First-principles data

r²SCAN+rVV10 run on Hf2ZrSnSe4S4 (C2/m) finished: near-Fermi-level density of states (DOS, window half-width ≈ 0.4 eV) = 0.145 states/eV per atom, highest zone-center phonon frequency of the computed cell = 306.8 cm-1, energy relative to the composition-weighted average of Hf2ZrSnSe8 and Hf2ZrSnS8 in their C2/m forms = 9.924 meV/atom
r²SCAN run on Zr2V3Ni (R-3m) finished: mean atomic volume = 15.9 Å³/atom
r²SCAN shifted to the HSE06 gap run on PrNdO2Cl2 (P4mm) (remark: 4f levels left out) finished: direct absorption onset at α = 1 μm⁻¹ = 6.67 eV, computed absorption onset relative to the band gap = 0.65 eV, direct absorption onset at α = 10 μm⁻¹ = 6.90 eV, optical absorption coefficient for vertical transitions at a wavelength of 589 nm = 0.00 per μm, limiting efficiency of a 0.5-micrometre-thick solar cell based on the direct absorption spectrum = 0.0 %
GGA-PBEsol run on Ni5GaAs (P4/mmm), Co replacing As, 1 in 4 finished: near-Fermi-level density of states (DOS, window half-width ≈ 0.4 eV) = 0.877 states/eV per atom, DOS spin polarization near E_F = -23.32 %, net spin magnetic moment per cell = 3.963 μ_B, largest on-site spin moment = 1.979 μ_B
GGA-PBEsol run on Sn3Ge (P-4m2) (remark: metallic, and in good metals electrons carry most of the heat; the lattice part leaves out scattering by electrons, so may be too high) finished: electronic thermal conductivity at 300 K from the Wiedemann–Franz law (PBEsol+SOC) = 32.00 W/(m K), directionally averaged lattice thermal conductivity κ_L at 300 K = 13.66 W/(m K), basal-plane (⊥ c) lattice thermal conductivity at T = 300 K = 13.79 W/(m K), κ_L along the c axis at 300 K = 13.42 W/(m K), direction-averaged lattice contribution to the thermal conductivity at 300 K with every element isotopically pure = 14.26 W/(m K)
r²SCAN + SOC run on Ca2Mg2As2O (I4/mmm), n-type carriers finished: (PF/τ)_max (300 K) = 3.4 ×10¹⁰ W/(m K² s), (PF/τ)_max (600 K) = 9.5 ×10¹⁰ W/(m K² s), (PF/τ)_max (900 K) = 17 ×10¹⁰ W/(m K² s)
r²SCAN+U run on ZnMnO3 (R-3) finished: ΔH_f = -1.82 eV atom⁻¹
r²SCAN+rVV10 run on TlNdP2S7 (P21/c) finished: CBM effective mass = 2.40 m0
r²SCAN run on Ti6Fe5Rh (Cmmm) finished: ΔH_f = -0.33 eV atom⁻¹
r²SCAN+rVV10 run on Na2TlPuCl6 (R3) finished: magnetic moment = 0.50 μB per atom
r²SCAN+rVV10 run on P63mc GaN(0001)A on P63/mmc WSe2(0001) finished: separation work = 0.61 J/m², minimum interfacial distance = 2.82 Å, interface dipole (ID) = 0.46 eV
r²SCAN run on GaMo4Te4Se4 (F-43m) (remark: has imaginary modes) finished: minimum phonon frequency (negative if imaginary) = -126 cm-1